Compound & Space group & lab value & Method & Result \\
\hline
Sillén-type BaBiO2Br & #63 & - & r2SCAN+rVV10 & density 6.71 g/cm³; energy above competing phases -76 meV/atom; cohesive energy 4.58 eV/atom \\
Np2GeSe & #166 & - & DFT-r2SCAN & density 9.63 g/cm³; states at Fermi level 0.29 per eV per atom \\
LiI7O18 & #143 & - & r2SCAN+rVV10 & density 5.22 g/cm³; cohesive energy 2.81 eV/atom \\
Tl2InTe2Se2 & #115 & - & r2SCAN+rVV10 & density 7.13 g/cm³; energy above competing phases 55 meV/atom; cohesive energy 2.94 eV/atom; states at Fermi level 0.13 per eV per atom \\
Li8SnO6 & #148 & - & r2SCAN+rVV10 & density 3.48 g/cm³; energy above competing phases -17 meV/atom; cohesive energy 4.30 eV/atom \\
NaTiF4 & Fdd2 & - & r2SCAN+U & density 3.10 g/cm³; energy above competing phases 39 meV/atom \\
NaTaKr2F6 & #225 & - & r2SCAN+rVV10 & density 4.58 g/cm³; energy above competing phases 52 meV/atom; cohesive energy 4.24 eV/atom \\
anhydrite (CaSO4) & Cmcm & density 2.98 g/cm³ (anhydrite, from specific gravity), cohesive energy 2887.8 kJ/mol, or 4.9883 eV per atom (298 K, standard enthalpy of atomisation) & DFT-r2SCAN & density 2.97 g/cm³; energy above competing phases -255 meV/atom; cohesive energy 5.13 eV/atom \\
AlPaO4 & #141 & - & DFT-r2SCAN & density 6.95 g/cm³; cohesive energy 7.16 eV/atom \\
La3Yb & I4/mmm & - & DFT-r2SCAN & density 6.66 g/cm³; cohesive energy 3.43 eV/atom; states at Fermi level 1.55 per eV per atom \\
In2ZrBr6 & #128 & - & DFT-r2SCAN & density 4.48 g/cm³; energy above competing phases -28 meV/atom; cohesive energy 3.31 eV/atom \\
MgZnO2 & R3m & - & DFT-PBEsol & density 4.259 g/cm³; mean distance to the nearest neighbour 1.970 Å; lattice constant a 3.234 Å; lattice constant c 15.71 Å; mean distance from the O site to its 4 nearest neighbours 1.975 Å \\
Zr2HfC & #194 & - & DFT-PBEsol & density 8.651 g/cm³; mean distance to the nearest neighbour 2.517 Å; lattice constant a 3.246 Å; lattice constant c 15.69 Å; mean distance from the Hf site to its 6 nearest neighbours 3.221 Å \\
Gd6GaSn & Fm-3m & - & DFT-r2SCAN & density 8.38 g/cm³; energy above competing phases 32 meV/atom; cohesive energy 4.20 eV/atom; states at Fermi level 0.58 per eV per atom \\
calcite-type CrBO3 & - & - & r2SCAN+rVV10 & density 4.29 g/cm³; energy above competing phases -40 meV/atom; cohesive energy 6.29 eV/atom \\
ZrVP & #62 & - & DFT-PBE & density 6.24 g/cm³; energy above competing phases -118 meV/atom; cohesive energy 6.16 eV/atom; states at Fermi level 0.52 per eV per atom \\
LuPdZn2 & #225 & - & DFT-r2SCAN & density 10.38 g/cm³; energy above competing phases 110 meV/atom; cohesive energy 3.35 eV/atom; states at Fermi level 0.36 per eV per atom \\
Li2TcI6 & #148 & - & r2SCAN+rVV10 & density 5.00 g/cm³; energy above competing phases -21 meV/atom; cohesive energy 2.81 eV/atom \\
CuFeOF3 & #2 & - & r2SCAN+rVV10 & density 4.83 g/cm³; energy above competing phases 45 meV/atom; cohesive energy 4.41 eV/atom \\
KTlO2 & R-3m & - & DFT-r2SCAN & density 7.28 g/cm³; energy above competing phases -131 meV/atom; cohesive energy 3.34 eV/atom \\
NaLuO2 & #166 & - & DFT-r2SCAN & density 7.31 g/cm³; energy above competing phases -141 meV/atom; cohesive energy 5.83 eV/atom \\
K4ZnP2 & R-3m & - & r2SCAN+rVV10 & density 2.01 g/cm³; energy above competing phases -60 meV/atom; cohesive energy 2.30 eV/atom \\
Li4BaSb2 & R-3m & - & DFT-r2SCAN & density 3.90 g/cm³; energy above competing phases -12 meV/atom; cohesive energy 2.85 eV/atom \\
K2NiFeO4 & #82 & - & r2SCAN+U & density 3.48 g/cm³; energy above competing phases 28 meV/atom \\